DFT (r2SCAN) predicts that L12 La₃In (Pm3̄m) has a site moments (La) of 0.20 μB.

DFT (r2SCAN) gives Sr₂PuZrN₄ (P2/m) a site moments (Pu) of 3.68 μB.

DFT (r2SCAN) predicts that V₄Fe₃Ru₂ (P3̄m1) has a site moments (Ru) of 0.41 μB.

DFT (r2SCAN) gives MgCoSn₄ (I4/mcm) a site moments (Co) of 1.24 μB.